Compound  Symmetry  Method  Result
LaLuCu2O2Te2  P4mm  r²SCAN  cell volume V 153.9 Å³; number of atoms in the cell 8
Co4In4Sn2BiSb  Pm  PBEsol  unit-cell volume 233.6 Å³; number of formula units Z 1
RuZrAs  P6̄2m  AM05  cell volume V (Z = 3) 144.1 Å³
Ag₃SBr  R32  r²SCAN  cell volume (hexagonal axes, 15 atoms) 343.9 Å³
Sb₄Al₄NAs₇  R3m  PET-OMat-S (machine-learned potential)  unit cell volume (hexagonal axes, Z = 3) 1274 Å³
PtNi₅Fe₆  Cmmm  r²SCAN  conventional cell volume 279.4 Å³; number of atoms in the cell 24
ordered Ta₀.₅Nb₀.₅N  Imm2  optB88-vdW  cell volume 87.97 Å³; number of atoms in the cell 8; volume per atom 11.00 Å³
GaAlAg₂S₄  I4̄  PBEsol  volume of the unit cell 332.7 Å³; number of atoms in the cell 16
VCo  Pm3̄m  r²SCAN  unit cell volume 24.11 Å³; number of formula units Z 1
HgAuPd₂  P4/mmm  r²SCAN  cell volume V 67.32 Å³; number of formula units Z 1
molybdomenite (PbSeO₃)  -  vdW-DF2  unit-cell volume 179.5 Å³; number of atoms in the cell 10
SnY₆SiC₂  Fm3̄m  PET-MAD-S 1.6 (machine-learned potential)  volume of the conventional unit cell 908.1 Å³; number of formula units Z 4